Computed values

hexagonal CsCeTe2 (P63/mmc) by r²SCAN+rVV10 => cohesive energy 4.21 eV/atom, density 5.22 g/cm³, formation energy with spin-orbit coupling -1.673 eV/atom
trigonal Y3C2 (P-3m1) by r²SCAN+rVV10 => cohesive energy 6.12 eV/atom, density 4.60 g/cm³
tetragonal Sr2Ca (I4/mmm) by r²SCAN => cohesive energy 1.87 eV/atom, density 2.29 g/cm³
InS (C2/m) by AFQMC => cohesive energy 3.501 eV/atom
In2TeSe (P1) by AFQMC => cohesive energy 3.034 eV/atom